| Crystal | Symmetry | Method | Result |
|---|---|---|---|
| ordered Ta0.5Nb0.5P | P3m1 | DFT-LDA | unit cell volume (4 atoms) 73.86 Å³; volume per atom 18.47 Å³ |
| Cd3ZnSe3Te | Pm | optPBE-vdW | unit cell volume 240.5 Å³; number of formula units Z 1 |
| MgPb2Se3 | P-3m1 | SevenNet-l3i5 (machine-learned potential) | unit cell volume (12 atoms) 322.8 Å³ |
| HfZrO4 | P-421m | BLYP | unit cell volume (12 atoms) 159.7 Å³ |
| TiSn3Se8 (titanium tin selenide) | P2/m | PBE+D3(BJ) | unit cell volume (Z = 1) 292.1 Å³ |
| Ga3AlBP5 | R3m | HISS+SOC | unit cell volume (hexagonal axes) 551.2 Å³; number of formula units Z 3 |
| KZnCrF6 (potassium zinc chromium fluoride) | P-31c | r2SCAN+U | unit cell volume (18 atoms) 274.0 Å³ |
| RbK4LiAs2 (rubidium potassium lithium arsenide) | R-3m | r2SCAN meta-GGA | unit cell volume (hexagonal axes) 790.7 Å³; number of atoms in the cell 24 |
| LiCrNbO4 | P4322 | PET-OMat-S (machine-learned potential) | unit cell volume 335.2 Å³; number of atoms in the cell 28; volume per atom 11.97 Å³ |
| ordered CdTe0.8Se0.2 | I-4 | r2SCAN+rVV10 | unit cell volume 665.0 Å³; number of atoms in the cell 20; volume per atom 33.25 Å³ |
| Y2Rh6Al3B (yttrium rhodium aluminum boride) | P-6m2 | r2SCAN meta-GGA | unit cell volume (12 atoms) 190.6 Å³; volume per atom 15.88 Å³ |
| Sb2GeO5 | Cmc21 | MACE-MPA-0+D3(BJ) (machine-learned potential) | unit cell volume 462.4 Å³; number of formula units Z 4 |
| orthorhombic CaTiO3 | Pnma | r2SCAN+rVV10 | unit cell volume 221.0 Å³; number of atoms in the cell 20 |
| Ta2MoRu3Si3 (tantalum molybdenum ruthenium silicide) | Amm2 | PET-OMAD-S (machine-learned potential) | unit cell volume 254.9 Å³; number of formula units Z 2 |
| SrZnF4 (strontium zinc fluoride) | P4/mmm | PW91 | unit cell volume 81.52 Å³; number of formula units Z 1 |
| Hf-Co-Au compound Hf2Co2Au | P4/mbm | AM05 | unit cell volume 152.1 Å³; number of atoms in the cell 10 |